{"formula": "monoclinic Br2CoH2", "sg": "C2/m", "xc": "r2SCAN+U+rVV10", "intralayer electron effective mass [m_0]": 9.0, "electron density-of-states effective mass [m_0]": 15, "effective DOS N_c (T = 300 K) [cm^-3]": 1.4e+21, "energy distance to the next-lowest conduction band with the same spin orientation [eV]": 0.39, "E_CBM(opposite spin) − E_CBM [eV]": 2.19, "valence-band hole effective mass [m_0]": 2.3}
{"formula": "monoclinic I6InRu", "sg": "C2", "xc": "r2SCAN+rVV10", "intralayer electron effective mass [m_0]": 3.1, "electron density-of-states effective mass [m_0]": 3.7, "effective DOS N_c (T = 300 K) [cm^-3]": 1.8e+20, "energy distance to the next-lowest conduction band with the same spin orientation [eV]": 1.22, "E_CBM(opposite spin) − E_CBM [eV]": 1.16, "valence-band hole effective mass [m_0]": 2.4}
{"formula": "MgIBr", "sg": "C2/m", "xc": "r2SCAN+rVV10", "intralayer electron effective mass [m_0]": 0.28, "electron density-of-states effective mass [m_0]": 0.32, "effective DOS N_c (T = 300 K) [cm^-3]": 4.5e+18, "energy of the next conduction band above the lowest one [eV]": 0.16, "valence-band hole effective mass [m_0]": 0.99, "in-plane hole effective mass m*_h,∥ [m_0]": 0.67}
{"formula": "orthorhombic C6H5CuOS", "sg": "P2_12_12_1", "xc": "r2SCAN+rVV10", "intralayer electron effective mass [m_0]": 0.81, "electron density-of-states effective mass [m_0]": 1.7, "effective DOS N_c (T = 300 K) [cm^-3]": 5.4e+19, "energy of the next conduction band above the lowest one [eV]": 0.00, "valence-band hole effective mass [m_0]": 1.1, "in-plane hole effective mass m*_h,∥ [m_0]": 0.76}
{"formula": "PtTeCl2", "sg": "P-1", "xc": "r2SCAN+rVV10", "intralayer electron effective mass [m_0]": 0.52, "electron density-of-states effective mass [m_0]": 0.83, "effective DOS N_c (T = 300 K) [cm^-3]": 1.9e+19, "energy of the next conduction band above the lowest one [eV]": 0.21, "valence-band hole effective mass [m_0]": 1.6, "in-plane hole effective mass m*_h,∥ [m_0]": 1.8}